| compound | symmetry | system | method | remark | result |
|---|---|---|---|---|---|
| trigonal rubidium hexafluorogermanate | - | temp. 300 K | r2SCAN meta-GGA | - | lattice heat conductivity 1.2 W/(m·K); monoisotopic lattice thermal conductivity 1.2 W/(m·K); κL at 100 nm grain size 1.1 W/(m·K); thermal diffusivity of the lattice 0.52 mm²/s; CV 2.25 MJ/(m³ K); Cv-weighted anharmonic phonon linewidth as % of frequency 4.4 |
| Sn2TeSe6 | C2/m | p-type carriers | HSE06 + SOC | - | maximum PF/τ at 300 K 9.3 ×10¹⁰ W/(m K² s); maximum PF/τ at 600 K 25 ×10¹⁰ W/(m K² s); maximum PF/τ at 900 K 38 ×10¹⁰ W/(m K² s) |
| Ga4B6O15 | R3 | - | r2SCAN meta-GGA | - | elastic stiffness C15 1.7 GPa |
| FeVB | Cmcm | - | r²SCAN + SOC | - | theoretical maximum energy product 127 kJ/m³; spin magnetisation 0.80 T |
| FeMn2Ge3 | Cmmm | - | r2SCAN meta-GGA | - | D_calc 7.14 g/cm³; energy relative to the most stable decomposition products 54 meV/atom; cohesive energy per atom 3.87 eV/atom; total DOS at the Fermi energy 0.38 per eV per atom |
| In2Rb2Sb2O | C2/m | - | r2SCAN meta-GGA | - | r2SCAN band gap before spin-orbit correction 0.90 eV |
| Ti2Fe2O7 | C2/m | - | HSE06 hybrid DFT | - | formation energy per atom -2.5 eV/atom |
| GdPo | P-6m2 | - | r²SCAN+rVV10 | - | width of the photon-energy range with hyperbolic dispersion 0.00 eV; mean interband ε″ (800–2500 nm) 6.5 |
| Ag2ZnAlF7 | Imma | holes | r²SCAN + SOC | The holes are so heavy that they may hop rather than move in bands, which the calculation assumes | thermopower S with 1e+18 carriers/cm³ at 300 K 809 uV/K; thermopower S with 1e+19 carriers/cm³ at 300 K 610 uV/K; thermopower S with 1e+20 carriers/cm³ at 300 K 412 uV/K; thermopower S with 1e+21 carriers/cm³ at 300 K 214 uV/K |
| SrAs2O6 | P63/mcm | - | r²SCAN+rVV10 | - | magnetic moment 0.0 Bohr magnetons per atom |
| AuAgBa | P-6m2 | - | r2SCAN meta-GGA | - | barium 5d density of states at the Fermi energy per eV per barium atom 0.39; silver 4d density of states at the Fermi energy per eV per silver atom 0.022; gold 5d density of states at the Fermi energy per eV per gold atom 0.031 |
| SnPtO4 | P2/m | - | r2SCAN meta-GGA | - | highest LO frequency of the IR-active modes 748 cm⁻¹ |
| In2Au2Pd3 | C2/m | - | r2SCAN meta-GGA | - | density of electronic states at εF 0.36 per eV per atom |
| AlCuTeS | Cc | Si(Al) center | r²SCAN with HSE06 band edges | - | zero-phonon energy for hole capture at a centre of charge 0 1.56 eV; reorganization energy for hole capture by the q = 0 defect 0.50 eV; ⟨ħω⟩ (h⁺ capture, initial q = 0) 26 meV; lower-bound Huang-Rhys factor for capture of a hole by the defect with charge 0 19.2; classical barrier ΔEb for non-radiative hole capture in the 0 charge state 0.56 eV; emission peak energy for radiative hole capture in charge state 0 1.06 eV |
| ZrSc2Ba3O9 | P-3m1 | - | r2SCAN meta-GGA | - | bulk elastic modulus 136 GPa |
| Zn2HgS3 | P1 | - | r²SCAN+rVV10 | - | V/N 19 Å3/atom |